Calculated properties

| formula | case | theory | energy of substitution [eV] |
|---|---|---|---|
| D03 Fe3Ga | Ni incorporated on the Fe sublattice (Ni_Fe) (next to 8 Fe), 1 out of 24 | r2SCAN meta-GGA | 0.33 |